| Compound | Space group | Theory | R at λ = 450 nm [%] | R at λ = 550 nm [%] | R at λ = 633 nm [%] | R at λ = 650 nm [%] |
|---|---|---|---|---|---|---|
| Na3Tl2TaSe6 | C2/m | r2SCAN+rVV10 | 23 | 26 | 33 | 35 |
| tetragonal Zr4CuAu | P4/mmm | DFT-r2SCAN | 63 | 57 | 56 | 56 |
| orthorhombic Pd6Ag5Sb | Immm | DFT-r2SCAN | 52 | 60 | 63 | 64 |
| orthorhombic YbPtAl | Pnma | DFT-r2SCAN | 53 | 50 | 60 | 62 |
| tetragonal PrSbTe | P4/nmm | r2SCAN+rVV10 | 40 | 28 | 34 | 36 |
| orthorhombic SrNi6Sn6 | Immm | DFT-r2SCAN | 47 | 47 | 49 | 49 |
| RhPdCuGe | F-43m | DFT-r2SCAN | 41 | 53 | 50 | 50 |
| orthorhombic ZrTi2Te | Cmcm | DFT-r2SCAN | 49 | 50 | 52 | 52 |
| tetragonal MoFe3 | P4/mmm | DFT-r2SCAN | 54 | 57 | 59 | 59 |
| Pd3Pt4Ge | I4/mmm | DFT-r2SCAN | 61 | 67 | 72 | 72 |
| tetragonal CaAu4Al8Si | P4mm | DFT-r2SCAN | 49 | 33 | 34 | 40 |
| orthorhombic TiRuP | Pnma | DFT-r2SCAN | 51 | 54 | 55 | 56 |
| trigonal Y3TeSe2 | P-3m1 | r2SCAN+rVV10 | 10 | 48 | 65 | 68 |
| hexagonal Y3NiGa3Sn2 | P-62m | DFT-r2SCAN | 52 | 53 | 53 | 52 |
| orthorhombic BaSrAuSi3 | Fmmm | DFT-r2SCAN | 41 | 42 | 41 | 40 |
| hexagonal YNi2Si | P6_3/mmc | DFT-r2SCAN | 41 | 52 | 53 | 52 |
| hexagonal YbHg2 | P6/mmm | DFT-r2SCAN | 50 | 69 | 72 | 72 |
| tetragonal La2Y2O | P4/mmm | r2SCAN+rVV10 | 58 | 63 | 62 | 62 |
| monoclinic HfTa5C4 | C2/m | DFT-r2SCAN | 46 | 49 | 50 | 51 |
| tetragonal InGaSn5 | P4/mmm | DFT-r2SCAN | 84 | 84 | 85 | 85 |
| monoclinic Zr2NiGeSi | C2/m | DFT-r2SCAN | 44 | 48 | 52 | 52 |
| MgZn2-type KAg2 | - | DFT-r2SCAN | 63 | 61 | 56 | 55 |
| orthorhombic CaLaAuSi3 | Fmmm | DFT-r2SCAN | 44 | 46 | 41 | 42 |
| SrMgCuSi2 | I-4m2 | DFT-r2SCAN | 44 | 41 | 43 | 43 |
| tetragonal Sc2Rh3Al | P4/mmm | DFT-r2SCAN | 34 | 47 | 51 | 52 |
| hexagonal Hf6TiSb2 | P-62m | DFT-r2SCAN | 48 | 56 | 56 | 55 |
| Mg2RuZn | Imm2 | DFT-r2SCAN | 43 | 42 | 47 | 48 |
| tetragonal Ca2PdPt3Ge4 | P-4m2 | DFT-r2SCAN | 45 | 64 | 69 | 70 |
| orthorhombic ScMgGaAl | Pmmm | DFT-r2SCAN | 63 | 60 | 59 | 59 |
| hexagonal HfZrP2 | P6_3mc | DFT-r2SCAN | 41 | 52 | 53 | 54 |
| Ca2RuGe2 | C2/m | DFT-r2SCAN | 44 | 42 | 44 | 44 |
| tetragonal SrMg6Sn2 | P4/mmm | DFT-r2SCAN | 67 | 70 | 69 | 70 |